{"compound": "Ge4Se3S", "space_group": "Pmn21, #31", "system": "Ga_Ge defect", "method": "the study of a defect (r2SCAN, along one configuration coordinate)", "room-temperature linewidth of the acceptor emission band [eV]": 0.15}